Simulation summary

Crystal & Symmetry & Method & Result \\
\hline
Mg2Ag4Au3 & C2/m & r2SCAN & second-order elastic constant C46 5.7 GPa \\
lanthanum aluminum vanadium sulfide (La₃AlVS₇) & P6₃, No. 173 & r2SCAN and HSE06 & second-order elastic constant C11 108 GPa; second-order elastic constant C12 33.7 GPa; second-order elastic constant C13 48.5 GPa; second-order elastic constant C33 65.5 GPa; second-order elastic constant C44 38.5 GPa \\
C₄H₈K₂N₄NiO₁₀ & P2₁/c, No. 14 & r2SCAN+U+rVV10 & second-order elastic constant C11 29.6 GPa; second-order elastic constant C12 20.3 GPa; second-order elastic constant C13 23.2 GPa; second-order elastic constant C22 61.5 GPa; second-order elastic constant C23 21.6 GPa; second-order elastic constant C33 63.0 GPa \\
La7RuPt4 & Cm & r2SCAN & second-order elastic constant C11 87.5 GPa; second-order elastic constant C12 50.9 GPa; second-order elastic constant C13 42.7 GPa; second-order elastic constant C22 87.4 GPa; second-order elastic constant C23 40.0 GPa; second-order elastic constant C33 82.0 GPa \\
V-phase Ni₄Nb₄Si₇ & - & r2SCAN & second-order elastic constant C11 389 GPa; second-order elastic constant C12 134 GPa; second-order elastic constant C13 121 GPa; second-order elastic constant C33 369 GPa; second-order elastic constant C44 105 GPa; second-order elastic constant C66 133 GPa \\
Nb-Ni-Ru compound NbNiRu & Amm2, No. 38 & r2SCAN & second-order elastic constant C11 335 GPa; second-order elastic constant C12 219 GPa; second-order elastic constant C13 177 GPa; second-order elastic constant C22 328 GPa; second-order elastic constant C23 198 GPa; second-order elastic constant C33 343 GPa \\
HgAg₂GeSeS₃ & Cm, No. 8 & r2SCAN & second-order elastic constant C11 89.7 GPa; second-order elastic constant C12 33.5 GPa; second-order elastic constant C13 50.6 GPa; second-order elastic constant C22 70.7 GPa; second-order elastic constant C23 43.0 GPa; second-order elastic constant C33 67.8 GPa \\
iron indium tin oxide (FeIn₂SnO₆) & P1, No. 1 & r2SCAN+U & second-order elastic constant C44 50.0 GPa; second-order elastic constant C55 59.2 GPa; second-order elastic constant C66 69.9 GPa; second-order elastic constant C14 -0.5 GPa; second-order elastic constant C15 -2.7 GPa; second-order elastic constant C16 2.3 GPa \\